Simulation summary

3C-silver was studied in HSE06+D3, where its elastic stiffness constant C33 equals 141 GPa, its elastic stiffness constant C44 equals 61.3 GPa and its elastic stiffness constant C66 equals 61.3 GPa. In the lab, it shows a C44 of 46.1 GPa (single crystal). antifluorite beryllium carbide was studied in rev-vdW-DF2, where its elastic stiffness constant C33 equals 577 GPa, its elastic stiffness constant C44 equals 208 GPa and its elastic stiffness constant C66 equals 208 GPa. LiTlS [P4/nmm] was studied in rev-vdW-DF2, where its elastic stiffness constant C33 equals 27.71 GPa, its elastic stiffness constant C44 equals 6.15 GPa, its Voigt-Reuss-Hill Poisson ratio ν_VRH equals 0.326, its longitudinal sound speed in the polycrystalline material equals 2.556 km/s, its transverse sound velocity vt of the polycrystalline aggregate equals 1.298 km/s and its Debye temperature from elastic constants equals 155.3 K. nickel orthovanadate [Cmce] was studied in MS2, where its elastic stiffness constant C33 equals 232 GPa, its elastic stiffness constant C44 equals 62.9 GPa and its elastic stiffness constant C66 equals 68.0 GPa.